{"formula": "Mo2TcB2", "sg": "P4/mbm, #127", "case": "(110) surface", "xc": "r²SCAN", "surface energy per unit area [J/m^2]": 3.16}
{"formula": "gamma-CuI", "sg": "F-43m", "case": "(331) surface", "xc": "r2SCAN+rVV10", "surface energy per unit area [J/m^2]": 0.30}